{"compound": "Cr2Ni5Pt", "space_group": "I4/mmm", "method": "r²SCAN", "volume of the conventional unit cell [Å³]": 188.3, "number of formula units Z": 2}
{"compound": "Y2TeS", "space_group": "R3m", "method": "BEEF-vdW", "volume of the conventional unit cell (hexagonal axes, 12 atoms) [Å³]": 302.0}
{"compound": "K2HfReO6", "space_group": "Fm-3m", "method": "vdW-DF-cx", "unit cell volume (40 atoms) [Å³]": 510.0, "volume per atom [Å³]": 12.75}
{"compound": "NaUNpS4", "space_group": "Imma", "method": "r2SCAN+rVV10", "cell volume [Å³]": 779.8, "number of formula units Z": 4}
{"compound": "BaSn2Te3", "space_group": "C2/c", "method": "r²SCAN", "volume of the conventional unit cell [Å³]": 989.6, "number of formula units Z": 4, "volume per atom [Å³]": 41.23}
{"compound": "KInSe2", "space_group": "I-42d", "method": "r2SCAN+rVV10", "conventional cell volume [Å³]": 504.3, "number of atoms in the cell": 16}
{"compound": "ZrO2", "space_group": "P42/nmc", "method": "MACE-MPA-0 (machine-learned potential)", "conventional cell volume [Å³]": 70.57, "number of formula units Z": 2, "volume per atom [Å³]": 11.76}
{"compound": "Li2N2S3O3", "space_group": "C2", "method": "r²SCAN", "unit-cell volume [Å³]": 290.9, "number of formula units Z": 2}
{"compound": "BaGa4C5", "space_group": "P21/m", "method": "r2SCAN+rVV10", "cell volume (80 atoms) [Å³]": 1281}
{"compound": "InAl2N3", "space_group": "P3m1", "method": "GGA-PBEsol", "cell volume V (6 atoms) [Å³]": 72.39}
{"compound": "Sn2Sb3As3", "space_group": "Fmm2", "method": "r2SCAN+SOC", "cell volume [Å³]": 859.9, "number of formula units Z": 4}
{"compound": "cubic GeTe", "method": "LDA", "volume of the conventional unit cell (8 atoms) [Å³]": 201.8, "volume per atom [Å³]": 25.23}
{"compound": "Hg2Zn3Se4Te", "space_group": "R3m", "method": "GGA-PBEsol", "cell volume (hexagonal axes) [Å³]": 780.0, "number of atoms in the cell": 30}
{"compound": "Ba2PdGe2O7", "space_group": "C2/c", "method": "r²SCAN", "unit cell volume [Å³]": 781.4, "number of formula units Z": 4}
{"compound": "K4InPu3O12", "space_group": "P-1", "method": "r2SCAN+U", "conventional cell volume (Z = 1) [Å³]": 301.2, "volume per atom [Å³]": 15.06}
{"compound": "Ag5Cu2", "space_group": "R-3m", "method": "PET-OMat-S (machine-learned potential)", "conventional cell volume (hexagonal axes) [Å³]": 340.5, "number of atoms in the cell": 21, "volume per atom [Å³]": 16.21}
{"compound": "Hf3S4Se2", "space_group": "P3m1", "method": "HSE06+D3(BJ)", "unit-cell volume [Å³]": 198.3, "number of atoms in the cell": 9}
{"compound": "LaMn6Sn2Ge4", "space_group": "P6/mmm", "method": "r²SCAN", "volume of the unit cell (13 atoms) [Å³]": 235.6}
{"compound": "WRe", "space_group": "P4/nmm", "method": "GGA-PBEsol", "volume of the conventional unit cell [Å³]": 60.80, "number of atoms in the cell": 4}
{"compound": "SiGeO4", "space_group": "I41md", "method": "TPSS", "conventional cell volume [Å³]": 211.8, "number of formula units Z": 4}
{"compound": "Lu3ZrN4", "space_group": "P63/mmc", "method": "r²SCAN", "unit cell volume [Å³]": 206.6, "number of formula units Z": 2, "volume per atom [Å³]": 12.91}
{"compound": "Sr3Al2Ge4", "space_group": "C2/m", "method": "PET-OMAD-S (machine-learned potential)", "cell volume V (Z = 2) [Å³]": 429.0}
{"compound": "bcc Pd", "method": "SevenNet-l3i5 (machine-learned potential)", "unit-cell volume (2 atoms) [Å³]": 31.29, "volume per atom [Å³]": 15.65}
{"compound": "Sc2GaN3", "space_group": "Immm", "method": "r²SCAN", "volume of the unit cell [Å³]": 130.3, "number of formula units Z": 2}
{"compound": "BaTiN2", "space_group": "P4/nmm", "method": "TPSS", "volume of the unit cell [Å³]": 128.3, "number of atoms in the cell": 8, "volume per atom [Å³]": 16.04}
{"compound": "Ru2SnSeS2", "space_group": "Pc", "method": "PET-MAD-S 1.6 (machine-learned potential)", "cell volume V [Å³]": 214.7, "number of formula units Z": 2, "volume per atom [Å³]": 17.90}
{"compound": "Ti2CuAl3", "space_group": "Pm", "method": "BEEF-vdW", "cell volume V [Å³]": 93.86, "number of formula units Z": 1}
{"compound": "W2MoVS8", "space_group": "Pmm2", "method": "vdW-DF-cx", "volume of the conventional unit cell [Å³]": 208.6, "number of atoms in the cell": 12}
{"compound": "Mn5Os2Ga", "space_group": "P-4m2", "method": "r²SCAN", "unit-cell volume (Z = 1) [Å³]": 110.3, "volume per atom [Å³]": 13.79}
{"compound": "In4AlP4As", "space_group": "R3m", "method": "GFN1-xTB (tight binding)", "conventional cell volume (hexagonal axes) [Å³]": 767.4, "number of formula units Z": 3}
{"compound": "In2AlSbAs2", "space_group": "P-3m1", "method": "GGA-PBEsol", "cell volume V [Å³]": 135.9, "number of atoms in the cell": 6, "volume per atom [Å³]": 22.65}
{"compound": "Ru2NiSi", "space_group": "P4/mmm", "method": "r²SCAN", "volume of the unit cell (4 atoms) [Å³]": 48.56}